Computed values

According to GFN1-xTB (tight binding), c-boron monoarsenide has a cell volume (Z = 4) of 104.5 Å³ and a volume per atom of 13.06 Å³. According to AM05, NiCoP2 (P4/mmm, No. 123) has a cell volume (Z = 1) of 43.68 Å³. At the r2SCAN meta-GGA level, Zn2Au2Sc3 (Cmmm, No. 65) shows a cell volume of 255.9 Å³, a number of formula units Z of 2 and a volume per atom of 18.28 Å³. According to PET-MAD-S 1.6 (machine-learned potential), GaScHf4N2 (P-6m2, No. 187) has a cell volume (8 atoms) of 133.2 Å³. At the PET-OMat-S (machine-learned potential) level, Y2Pt3CuAl2 (P3m1) shows a cell volume of 149.5 Å³, a number of atoms in the cell of 8 and a volume per atom of 18.69 Å³. At the r2SCAN meta-GGA level, Sc4C2SbTe (P-6m2, No. 187) shows a cell volume of 145.0 Å³ and a number of formula units Z of 1. At the OFR2 level, delta-TaN (Fm-3m) shows a cell volume (Z = 4) of 84.83 Å³. At the PET-OMat-S (machine-learned potential) level, SnPbSSe (Pmm2, No. 25) shows a cell volume of 112.9 Å³ and a number of atoms in the cell of 4.